CdSb<sub>4</sub>Zn in #7 by r²SCAN+rVV10 (remark: doubtful: it includes the strain energy of another functional's geometry) => formation enthalpy -0.02 eV atom⁻¹
Cu<sub>2</sub>PtSi in #44 by r²SCAN => formation enthalpy -0.26 eV atom⁻¹
RhTi<sub>3</sub> in #63 by PET-OMAD-S (machine-learned potential) => formation enthalpy -0.46 eV atom⁻¹
Al<sub>4</sub>Ca<sub>2</sub>Cu<sub>3</sub>Ga in #115 by r²SCAN => formation enthalpy -0.31 eV atom⁻¹